We ran SOGGA on Zn3SeTe2 (space group P63mc, hexagonal) and found that its cell volume (Z = 2) is 309.3 Å³.
When SrPdAs (space group Cmcm) is calculated with DFT-HSE06, the cell volume is 285.3 Å³ and the number of formula units Z is 4.
When Fe3Ni2 (space group Immm, orthorhombic) is calculated with DFT-PBEsol, the cell volume (Z = 2) is 109.2 Å³ and the volume per atom is 10.92 Å³.
When Zn4SeSTe2 (space group I-4, tetragonal) is calculated with DFT-r2SCAN, the cell volume is 389.8 Å³ and the number of formula units Z is 2.
We ran DFT-r2SCAN on Ba4PbZr3O12 (space group Im-3m, cubic) and found that its cell volume (40 atoms) is 602.4 Å³.
When Mo3Sb7 (space group Im-3m) is calculated with r²SCAN+D3, the cell volume is 874.4 Å³ and the number of atoms in the cell is 40.
We ran r²SCANh on K2MnOF4 (space group P4/mmm, tetragonal) and found that its cell volume is 124.4 Å³, its number of atoms in the cell is 8 and its volume per atom is 15.55 Å³.
When In5Al3Sb8 (space group Cm, monoclinic) is calculated with DFT-PBEsol, the cell volume is 1037 Å³ and the number of formula units Z is 2.
We ran DFT-PBEsol on Fe2Pt3Co (space group P4/mmm, tetragonal) and found that its cell volume is 79.65 Å³ and its number of atoms in the cell is 6.
When TaVS5 (space group I4mm) is calculated with PET-OMAD-S (machine-learned potential), the cell volume (14 atoms) is 430.7 Å³ and the volume per atom is 30.76 Å³.
We ran DFT-r2SCAN on CuSiAsS (space group R3m, rhombohedral) and found that its cell volume (hexagonal axes, Z = 3) is 228.2 Å³.
When Zn2ScInAl2O8 (space group C2/m, monoclinic) is calculated with MACE-MPA-0+D3(BJ) (machine-learned potential), the cell volume is 310.0 Å³ and the number of formula units Z is 2.
We ran r²SCAN+U on NaFeGa4O8 (space group Cm) and found that its cell volume (Z = 10) is 1490 Å³ and its volume per atom is 10.64 Å³.
We ran DFT-r2SCAN on La3Re2O10 (space group C2/m) and found that its cell volume (30 atoms) is 400.2 Å³.
We ran DFT-r2SCAN on Ni2AlGe3 (space group P-4m2, tetragonal) and found that its cell volume is 89.10 Å³ and its number of formula units Z is 1.
We ran DFT-r2SCAN on Mg2ZnCd3Se4Te2 (space group Cm, monoclinic) and found that its cell volume is 700.0 Å³ and its number of atoms in the cell is 24.
We ran PET-OMat-S (machine-learned potential) on HgZnSe2 (space group R3m, rhombohedral) and found that its cell volume (hexagonal axes) is 325.0 Å³ and its number of atoms in the cell is 12.
We ran DFT-r2SCAN on AgZn3GaS5 (space group P1) and found that its cell volume (Z = 2) is 407.2 Å³ and its volume per atom is 20.36 Å³.
We ran DFT-PBEsol on barium monosilicide (BaSi) (space group Cmcm, orthorhombic) and found that its cell volume is 243.9 Å³, its number of atoms in the cell is 8 and its volume per atom is 30.48 Å³.
When BaLa2ZnO5 (space group I4/mcm) is calculated with PBE0, the cell volume (Z = 4) is 550.4 Å³ and the volume per atom is 15.29 Å³.
When Co4AlIn2Ge (space group Pmmm, orthorhombic) is calculated with DFT-PBEsol, the cell volume (Z = 1) is 105.4 Å³.
When Zr3SiO (space group Cmcm) is calculated with MACE-MPA-0 (machine-learned potential), the cell volume (Z = 4) is 333.6 Å³.
We ran DFT-r2SCAN on Sc2Ru3Os (space group P63/mmc, hexagonal) and found that its cell volume (Z = 2) is 194.3 Å³.
We ran DFT-r2SCAN on triiron silicide (Fe3Si) (space group P4/mmm, tetragonal) and found that its cell volume (4 atoms) is 45.92 Å³.